Computed values

| formula | symmetry | theory | result |
|---|---|---|---|
| SnAu4 | R-3m | vdW-DF-cx | cell volume V (hexagonal axes) 276.4 Å³; number of formula units Z 3; volume per atom 18.43 Å³ |
| Zr2MgO5 | Cmcm | DFT (PBEsol) | cell volume V (32 atoms) 428.0 Å³ |
| NbTiAgO5 | Cm | r2SCAN meta-GGA | cell volume V 607.7 Å³; number of formula units Z 6 |
| AlAs | - | r2SCAN meta-GGA | cell volume V 183.1 Å³; number of atoms in the cell 8 |